## Ir$_2$Si(100)/BaTe(100) stack
r2SCAN+rVV10 results
remark: this method failed a lab check: work of separation
work of interfacial separation: 1.50 J m⁻²

## triclinic C$_8$H$_{18}$O$_{12}$U (space group P$\bar{1}$, No. 2)
r2SCAN+rVV10 results
hull distance: 90 meV atom⁻¹
cohesive energy (E$_{coh}$): 4.68 eV per atom
ρ: 2.52 g/cc
formation energy E$_f$ calculated with spin–orbit coupling (SOC): -0.993 eV per atom

## trigonal CaHfO$_6$W (space group P$\bar{3}$1c, No. 163)
r²SCAN results
pressure coefficient of the band gap dE_g/dP: 10.2 meV/GPa
calculated band-gap deformation potential dE_g/d ln V: -0.96 eV
calculated V(∂E$_g$^dir/∂V): -0.39 eV
inverse volume compressibility: 94.7 GPa

## monoclinic AuO$_7$Y$_4$ (space group C2/m, No. 12)
r²SCAN results
volume: 14 Å³ per atom

## tetragonal La$_3$Zn$_2$ (space group I4/mmm, No. 139)
r²SCAN results
remark: metallic, and in good metals electrons carry most of the heat
electronic thermal conductivity at 300 K from the Wiedemann–Franz law (PBEsol): 9.0 W/m-K
Pugh's ratio B/G: 1.61
speed of longitudinal sound waves: 3.33 km/s
transverse sound velocity: 1.94 km/s
average sound velocity: 2.15 km/s
Θ$_D$: 209 K
κ$_L$,min: 0.43 W/m-K

## monoclinic Br$_2$C$_4$Cs$_2$N$_4$Pt (space group C2/c, No. 15)
r2SCAN shifted to the HSE06 gap results
threshold energy for direct absorption of 1 per micrometer: 3.75 eV
calculated optical absorption onset relative to E$_g$: 0.23 eV
threshold energy for direct absorption of 10 per micrometer: 4.47 eV
absorption coefficient at 589 nm from direct transitions: 0.00 per μm
η$_{max}$ of an ideal 0.5 μm thick solar cell (direct transitions only): 0.4 %

## C13H20O7 (space group P21)
r2SCAN+rVV10 shifted to the HSE06 gap results
index of refraction at 30° to the a-axis for a wavelength of 589 nm: 1.54
refractive index along the b axis at 589 nm: 1.59
index of refraction at 589 nm for light polarized 17° from the c-axis: 1.65

## monoclinic Cl$_2$Cs$_2$F$_4$Hf (space group C2/m, No. 12)
r2SCAN+rVV10 results
VB1–VB2 splitting: 0.00 eV